Q: What does r2SCAN+rVV10 give for silver manganese bromide (Ag₅MnBr₁₂) (space group C2/m)?
A: The zz component of the Mn electric-field-gradient tensor in its principal axis system is 2.38 ×10²¹ V/m², the electric field gradient asymmetry η at the manganese nucleus is 0.01, the absolute value of eQV_zz/h at the manganese nucleus is 19.0 MHz and the highest ν_NQR(Mn) is 5.70 MHz.

Q: What does r2SCAN give for the Fe-Co-Pd compound FeCoPd₄ (space group C2/m)?
A: The zz component of the Fe electric-field-gradient tensor in its principal axis system is -1.84 ×10²¹ V/m², the electric field gradient asymmetry η at the iron nucleus is 0.53, the zz component of the Co electric-field-gradient tensor in its principal axis system is -4.43 ×10²¹ V/m², the electric field gradient asymmetry η at the cobalt nucleus is 0.02, the absolute value of eQV_zz/h at the cobalt nucleus is 45.0 MHz and the highest ν_NQR(Co) is 9.64 MHz.

Q: What does r2SCAN give for hafnium titanium arsenide (Hf₂TiAs₃) (space group P3̄m1)?
A: The zz component of the Hf electric-field-gradient tensor in its principal axis system is 0.85 ×10²¹ V/m², the electric field gradient asymmetry η at the hafnium nucleus is 0.22, the absolute value of eQV_zz/h at the hafnium nucleus is 69.5 MHz, the highest ν_NQR(Hf) is 14.8 MHz, the zz component of the Ti electric-field-gradient tensor in its principal axis system is -1.01 ×10²¹ V/m² and the electric field gradient asymmetry η at the titanium nucleus is 0.83.

Task: estimate the r2SCAN+rVV10 result for Cs2FeTe2 (space group Ibam).
Answer: zz component of the Cs electric-field-gradient tensor in its principal axis system -3.77 ×10²¹ V/m², electric field gradient asymmetry η at the cesium nucleus 0.20, absolute value of eQV_zz/h at the cesium nucleus 0.312 MHz, highest ν_NQR(Cs) 0.067 MHz, zz component of the Fe electric-field-gradient tensor in its principal axis system -0.94 ×10²¹ V/m² and electric field gradient asymmetry η at the iron nucleus 0.94

Q: What does r2SCAN give for hafnium tantalum nitride (Hf₃Ta₃N) (space group Fd3̄m)?
A: The zz component of the Hf electric-field-gradient tensor in its principal axis system is -7.94 ×10²¹ V/m², the electric field gradient asymmetry η at the hafnium nucleus is 0.77, the absolute value of eQV_zz/h at the hafnium nucleus is 647 MHz, the highest ν_NQR(Hf) is 130 MHz, the zz component of the N electric-field-gradient tensor in its principal axis system is 0.55 ×10²¹ V/m² and the electric field gradient asymmetry η at the nitrogen nucleus is 0.00.

Q: What does r2SCAN give for the La-Ag-In compound LaAg₄In₂ (space group I4/mmm)?
A: The zz component of the La electric-field-gradient tensor in its principal axis system is -3.70 ×10²¹ V/m², the electric field gradient asymmetry η at the lanthanum nucleus is 0.00, the absolute value of eQV_zz/h at the lanthanum nucleus is 18.4 MHz, the highest ν_NQR(La) is 3.95 MHz, the zz component of the Ag electric-field-gradient tensor in its principal axis system is 1.40 ×10²¹ V/m² and the electric field gradient asymmetry η at the silver nucleus is 0.00.

Q: What does r2SCAN give for strontium nickel platinum silicide (Sr₂NiPt₃Si₄) (space group P4̄m2)?
A: The zz component of the Sr electric-field-gradient tensor in its principal axis system is 2.41 ×10²¹ V/m², the electric field gradient asymmetry η at the strontium nucleus is 0.27, the absolute value of eQV_zz/h at the strontium nucleus is 17.8 MHz, the highest ν_NQR(Sr) is 2.95 MHz, the zz component of the Ni electric-field-gradient tensor in its principal axis system is 0.41 ×10²¹ V/m² and the electric field gradient asymmetry η at the nickel nucleus is 0.00.

Task: estimate the r2SCAN result for the Mg-Nb-Ru compound MgNb₄Ru₅ (space group P4/mmm).
Answer: zz component of the Mg electric-field-gradient tensor in its principal axis system -0.27 ×10²¹ V/m², electric field gradient asymmetry η at the magnesium nucleus 0.00, absolute value of eQV_zz/h at the magnesium nucleus 1.30 MHz and highest ν_NQR(Mg) 0.389 MHz

Q: What does r2SCAN+rVV10 give for Cs₄OBr₂ (space group I4/mmm)?
A: The zz component of the O electric-field-gradient tensor in its principal axis system is 1.09 ×10²¹ V/m², the electric field gradient asymmetry η at the oxygen nucleus is 0.00, the absolute value of eQV_zz/h at the oxygen nucleus is 0.675 MHz, the highest ν_NQR(O) is 0.202 MHz, the zz component of the Br electric-field-gradient tensor in its principal axis system is -2.88 ×10²¹ V/m² and the electric field gradient asymmetry η at the bromine nucleus is 0.00.

Task: estimate the r2SCAN result for ScMg2Sn3 (space group Cmmm).
Answer: zz component of the Sc electric-field-gradient tensor in its principal axis system 0.25 ×10²¹ V/m², electric field gradient asymmetry η at the scandium nucleus 0.27, absolute value of eQV_zz/h at the scandium nucleus 1.31 MHz, highest ν_NQR(Sc) 0.278 MHz, zz component of the Mg electric-field-gradient tensor in its principal axis system -0.34 ×10²¹ V/m² and electric field gradient asymmetry η at the magnesium nucleus 0.15

Q: What does r2SCAN give for K2ZnCr4O14·2H2O (space group P-1)?
A: The zz component of the K electric-field-gradient tensor in its principal axis system is 1.20 ×10²¹ V/m², the electric field gradient asymmetry η at the potassium nucleus is 0.42, the absolute value of eQV_zz/h at the potassium nucleus is 1.75 MHz, the highest ν_NQR(K) is 0.900 MHz, the zz component of the Zn electric-field-gradient tensor in its principal axis system is -1.94 ×10²¹ V/m² and the electric field gradient asymmetry η at the zinc nucleus is 0.25.

Q: What does r2SCAN give for the Hf-Au-Zn compound HfAuZn₂ (space group Cmcm)?
A: The zz component of the Hf electric-field-gradient tensor in its principal axis system is -24.7 ×10²¹ V/m², the absolute value of eQV_zz/h at the hafnium nucleus is 2016 MHz and the highest ν_NQR(Hf) is 427 MHz.

Task: estimate the r2SCAN result for titanium niobium boride (Ti₂NbB₆) (space group P6/mmm).
Answer: zz component of the Ti electric-field-gradient tensor in its principal axis system 1.74 ×10²¹ V/m², electric field gradient asymmetry η at the titanium nucleus 0.00, absolute value of eQV_zz/h at the titanium nucleus 10.4 MHz, highest ν_NQR(Ti) 2.22 MHz, zz component of the Nb electric-field-gradient tensor in its principal axis system 5.07 ×10²¹ V/m² and electric field gradient asymmetry η at the niobium nucleus 0.00

Q: What does r2SCAN+U give for Ag5Cr2F12 (space group C2/m)?
A: The zz component of the Cr electric-field-gradient tensor in its principal axis system is -7.07 ×10²¹ V/m², the electric field gradient asymmetry η at the chromium nucleus is 0.38, the absolute value of eQV_zz/h at the chromium nucleus is 25.6 MHz and the highest ν_NQR(Cr) is 13.1 MHz.

Q: What does r2SCAN give for palladium rhodium telluride (PdRhTe) (space group P2₁/m)?
A: The zz component of the Te electric-field-gradient tensor in its principal axis system is -11.7 ×10²¹ V/m² and the electric field gradient asymmetry η at the tellurium nucleus is 0.23.

Q: What does r2SCAN give for La2Cu7Al (space group P-4m2)?
A: The zz component of the La electric-field-gradient tensor in its principal axis system is -1.88 ×10²¹ V/m², the electric field gradient asymmetry η at the lanthanum nucleus is 0.70, the absolute value of eQV_zz/h at the lanthanum nucleus is 9.36 MHz, the highest ν_NQR(La) is 1.90 MHz, the zz component of the Al electric-field-gradient tensor in its principal axis system is -1.14 ×10²¹ V/m² and the electric field gradient asymmetry η at the aluminum nucleus is 0.00.

Task: estimate the r2SCAN+U+rVV10 result for lithium thallium chromium chloride (LiTl₂CrCl₆) (space group P3̄m1).
Answer: zz component of the Li electric-field-gradient tensor in its principal axis system 0.046 ×10²¹ V/m², electric field gradient asymmetry η at the lithium nucleus 0.00, absolute value of eQV_zz/h at the lithium nucleus 0.045 MHz, highest ν_NQR(Li) 0.022 MHz, zz component of the Tl electric-field-gradient tensor in its principal axis system 3.98 ×10²¹ V/m² and electric field gradient asymmetry η at the thallium nucleus 0.00

Task: estimate the r2SCAN+rVV10 result for RbSnBrCl₂ (space group P2₁/m).
Answer: zz component of the Br electric-field-gradient tensor in its principal axis system 25.3 ×10²¹ V/m², electric field gradient asymmetry η at the bromine nucleus 0.15, absolute value of eQV_zz/h at the bromine nucleus 189 MHz, highest ν_NQR(Br) 94.8 MHz, zz component of the Cl electric-field-gradient tensor in its principal axis system 12.1 ×10²¹ V/m² and electric field gradient asymmetry η at the chlorine nucleus 0.05

Q: What does r2SCAN give for CeCuOTe (space group P2₁/m)?
A: The zz component of the Cu electric-field-gradient tensor in its principal axis system is 0.41 ×10²¹ V/m², the electric field gradient asymmetry η at the copper nucleus is 0.59, the absolute value of eQV_zz/h at the copper nucleus is 2.20 MHz, the highest ν_NQR(Cu) is 1.16 MHz, the zz component of the O electric-field-gradient tensor in its principal axis system is -0.35 ×10²¹ V/m² and the electric field gradient asymmetry η at the oxygen nucleus is 0.40.

Task: estimate the r2SCAN result for the Ba-Rh-Ir compound Ba₂RhIr (space group Amm2).
Answer: zz component of the Rh electric-field-gradient tensor in its principal axis system 5.67 ×10²¹ V/m² and electric field gradient asymmetry η at the rhodium nucleus 0.66

Q: What does r2SCAN+rVV10 give for C₄H₂CuN₂O₂ (space group C2/c)?
A: The zz component of the Cu electric-field-gradient tensor in its principal axis system is -7.94 ×10²¹ V/m², the electric field gradient asymmetry η at the copper nucleus is 0.12, the absolute value of eQV_zz/h at the copper nucleus is 42.3 MHz and the highest ν_NQR(Cu) is 21.2 MHz.

Q: What does r2SCAN give for SrPt5Sb2 (space group Immm)?
A: The zz component of the Sr electric-field-gradient tensor in its principal axis system is 5.58 ×10²¹ V/m², the electric field gradient asymmetry η at the strontium nucleus is 0.09, the absolute value of eQV_zz/h at the strontium nucleus is 41.1 MHz, the highest ν_NQR(Sr) is 6.85 MHz, the zz component of the Sb electric-field-gradient tensor in its principal axis system is 18.0 ×10²¹ V/m² and the electric field gradient asymmetry η at the antimony nucleus is 0.12.

Task: estimate the r2SCAN+U result for indium chromium plutonium oxide (In₂CrPuO₈) (space group Cmmm).
Answer: zz component of the In electric-field-gradient tensor in its principal axis system 5.12 ×10²¹ V/m², electric field gradient asymmetry η at the indium nucleus 0.61, absolute value of eQV_zz/h at the indium nucleus 95.6 MHz, highest ν_NQR(In) 15.4 MHz, zz component of the Cr electric-field-gradient tensor in its principal axis system 9.00 ×10²¹ V/m² and electric field gradient asymmetry η at the chromium nucleus 0.24

Q: What does r2SCAN+rVV10 give for Cu5SeS2 (space group I4/mmm)?
A: The zz component of the Se electric-field-gradient tensor in its principal axis system is -5.20 ×10²¹ V/m² and the electric field gradient asymmetry η at the selenium nucleus is 0.00.

Q: What does r2SCAN give for niobium tin antimonide (NbSnSb) (space group Fddd)?
A: The zz component of the Nb electric-field-gradient tensor in its principal axis system is -7.61 ×10²¹ V/m², the electric field gradient asymmetry η at the niobium nucleus is 0.65, the absolute value of eQV_zz/h at the niobium nucleus is 58.9 MHz, the highest ν_NQR(Nb) is 9.47 MHz, the zz component of the Sn electric-field-gradient tensor in its principal axis system is -24.3 ×10²¹ V/m² and the electric field gradient asymmetry η at the tin nucleus is 0.36.

Task: estimate the r2SCAN+rVV10 result for strontium indium chloride (SrIn₂Cl₄) (space group C2/m).
Answer: zz component of the Sr electric-field-gradient tensor in its principal axis system 2.22 ×10²¹ V/m², electric field gradient asymmetry η at the strontium nucleus 0.53, absolute value of eQV_zz/h at the strontium nucleus 16.4 MHz, highest ν_NQR(Sr) 2.67 MHz, zz component of the In electric-field-gradient tensor in its principal axis system -4.46 ×10²¹ V/m² and electric field gradient asymmetry η at the indium nucleus 0.59

Q: What does r2SCAN give for LaCu3Au2 (space group P6/mmm)?
A: The zz component of the La electric-field-gradient tensor in its principal axis system is 19.2 ×10²¹ V/m², the electric field gradient asymmetry η at the lanthanum nucleus is 0.00, the absolute value of eQV_zz/h at the lanthanum nucleus is 95.5 MHz, the highest ν_NQR(La) is 20.5 MHz, the zz component of the Cu electric-field-gradient tensor in its principal axis system is 5.88 ×10²¹ V/m² and the electric field gradient asymmetry η at the copper nucleus is 0.18.

Task: estimate the r2SCAN result for YPt5Sn2 (space group Immm).
Answer: zz component of the Y electric-field-gradient tensor in its principal axis system 7.85 ×10²¹ V/m², electric field gradient asymmetry η at the yttrium nucleus 0.70, zz component of the Sn electric-field-gradient tensor in its principal axis system -20.6 ×10²¹ V/m² and electric field gradient asymmetry η at the tin nucleus 0.03

Task: estimate the r2SCAN+rVV10 result for Cr2TaTe6 (space group C2/m).
Answer: zz component of the Cr electric-field-gradient tensor in its principal axis system 1.32 ×10²¹ V/m², electric field gradient asymmetry η at the chromium nucleus 0.94, absolute value of eQV_zz/h at the chromium nucleus 4.80 MHz, highest ν_NQR(Cr) 2.73 MHz, zz component of the Ta electric-field-gradient tensor in its principal axis system -17.0 ×10²¹ V/m² and electric field gradient asymmetry η at the tantalum nucleus 0.45

Task: estimate the r2SCAN result for Sc2NiIr (space group P4/mmm).
Answer: zz component of the Sc electric-field-gradient tensor in its principal axis system -0.41 ×10²¹ V/m², electric field gradient asymmetry η at the scandium nucleus 0.00, absolute value of eQV_zz/h at the scandium nucleus 2.16 MHz, highest ν_NQR(Sc) 0.462 MHz and zz component of the Ni electric-field-gradient tensor in its principal axis system -0.03 ×10²¹ V/m²

Q: What does r2SCAN+U give for strontium chromium niobium oxide (Sr₃Cr₂NbO₉) (space group P3̄m1)?
A: The zz component of the Cr electric-field-gradient tensor in its principal axis system is -4.36 ×10²¹ V/m², the electric field gradient asymmetry η at the chromium nucleus is 0.28, the absolute value of eQV_zz/h at the chromium nucleus is 15.8 MHz, the highest ν_NQR(Cr) is 8.01 MHz, the zz component of the Nb electric-field-gradient tensor in its principal axis system is -1.06 ×10²¹ V/m² and the electric field gradient asymmetry η at the niobium nucleus is 0.28.

Q: What does r2SCAN give for Ca3Ni8Cu (space group R3m)?
A: The zz component of the Cu electric-field-gradient tensor in its principal axis system is -0.45 ×10²¹ V/m², the electric field gradient asymmetry η at the copper nucleus is 0.00, the absolute value of eQV_zz/h at the copper nucleus is 2.38 MHz and the highest ν_NQR(Cu) is 1.19 MHz.